First-principles data

crystal & symmetry & method & result \\
\hline
InSn$_{3}$Te$_{4}$ & No. 123 & r2SCAN+rVV10 & unit-cell volume (8 atoms) 249.8 Å³; volume per atom 31.22 Å³ \\
BaAc$_{8}$Ir$_{4}$ & No. 12 & r²SCAN & unit-cell volume (26 atoms) 1039 Å³ \\
Na$_{5}$VS$_{4}$ & No. 11 & HSE & unit-cell volume 452.6 Å³; number of atoms in the cell 20 \\
PuCoC$_{2}$ & No. 38 & CHGNet 0.3.0 (machine-learned potential) & unit-cell volume (8 atoms) 97.81 Å³ \\
Ir2TiAl4 & R-3m & r²SCAN & unit-cell volume (hexagonal axes, Z = 3) 322.1 Å³; volume per atom 15.34 Å³ \\
Mg$_{3}$Al$_{2}$ & No. 65 & r²SCAN & unit-cell volume 200.5 Å³; number of formula units Z 2 \\
V$_{2}$Fe$_{2}$PtNi$_{3}$ & No. 107 & MACE-MPA-0 (machine-learned potential) & unit-cell volume (Z = 2) 196.6 Å³ \\
β-NaFeO2-type magnesium silicon nitride & - & HSE & unit-cell volume 169.1 Å³; number of atoms in the cell 16 \\
Fe2Si3 & P-4c2 & r²SCAN & unit-cell volume (Z = 4) 234.4 Å³ \\
Mo$_{4}$CoP & No. 97 & GGA-PBEsol & unit-cell volume 163.5 Å³; number of formula units Z 2; volume per atom 13.62 Å³ \\
TaNb2Ge6 & C222 & r²SCAN & unit-cell volume 290.1 Å³; number of formula units Z 2; volume per atom 16.12 Å³ \\
RhInO$_{4}$ & No. 14 & r²SCAN & unit-cell volume (12 atoms) 139.1 Å³; volume per atom 11.59 Å³ \\
MnIr$_{2}$Al$_{4}$ & No. 166 & BEEF-vdW & unit-cell volume (hexagonal axes) 318.1 Å³; number of atoms in the cell 21 \\
KRb3Na4Te4 & P-43m & SevenNet-0+D3(BJ) (machine-learned potential) & unit-cell volume 486.0 Å³; number of atoms in the cell 12 \\
ordered Sn$_{0.75}$Si$_{0.25}$C & No. 215 & PBE+D3 & unit-cell volume 117.9 Å³; number of atoms in the cell 8 \\
bcc indium metal & - & GGA-PBEsol & unit-cell volume 51.57 Å³; number of atoms in the cell 2 \\
defect chalcopyrite magnesium gallium selenide & - & r²SCAN & unit-cell volume (14 atoms) 358.0 Å³; volume per atom 25.57 Å³ \\
Eu$_{2}$BS$_{3}$Br & No. 11 & r2SCAN+rVV10 & unit-cell volume (14 atoms) 320.6 Å³ \\
K$_{2}$Tl$_{3}$InBr$_{6}$ & No. 5 & r²SCAN & unit-cell volume 883.2 Å³; number of formula units Z 2 \\
In2Ga2AlSb5 & R3m & GGA-PBEsol & unit-cell volume (hexagonal axes) 935.2 Å³; number of formula units Z 3 \\
BaSiBi & No. 63 & r²SCAN & unit-cell volume (Z = 4) 403.4 Å³; volume per atom 33.62 Å³ \\
Ti$_{3}$Mo$_{3}$Ge$_{2}$Si & No. 189 & r2SCAN+SOC & unit-cell volume 138.7 Å³; number of atoms in the cell 9 \\
Al$_{2}$PCl$_{2}$Br & No. 10 & PBE+D3(BJ) & unit-cell volume 316.2 Å³; number of formula units Z 2; volume per atom 26.35 Å³ \\
PbTaCSn & R3m & DFT-LDA & unit-cell volume (hexagonal axes) 494.1 Å³; number of atoms in the cell 24; volume per atom 20.59 Å³ \\